{"compound": "ZnDyCsTe3", "space_group": "Cmcm, No. 63", "method": "MS2", "cell volume (24 atoms) [Å³]": 866.9, "volume per atom [Å³]": 36.12}
{"compound": "Na2PtF6", "space_group": "P321", "method": "r2SCAN", "cell volume [Å³]": 382.9, "number of atoms in the cell": 27}